Calculated properties

MnGaB in Cmmm, No. 65 / r²SCAN / volume of the unit cell 129.4 Å³ / number of formula units Z 4
PtZn7Ag in Fmm2, No. 42 / GGA-PBEsol / volume of the unit cell (36 atoms) 509.7 Å³
SrCaF4 in I41/amd, No. 141 / GGA-PBEsol / volume of the unit cell 349.8 Å³ / number of formula units Z 4
Ti2RuIr in Fm-3m, No. 225 / r²SCAN / volume of the unit cell 233.6 Å³ / number of atoms in the cell 16
Mn3GaN in P4/mmm, No. 123 / SevenNet-0 (machine-learned potential) (remark: not the ground state) / volume of the unit cell 53.98 Å³ / number of atoms in the cell 5
RbAl(HPO3)2 in P-3m1, No. 164 / r²SCAN / volume of the unit cell (Z = 1) 166.3 Å³
Mn2In2O7 in Fd-3m / r2SCAN+rVV10 / volume of the unit cell 910.8 Å³ / number of atoms in the cell 88
Hg3Zn2Se5 in Cm, No. 8 / AM05 / volume of the unit cell 522.1 Å³ / number of formula units Z 2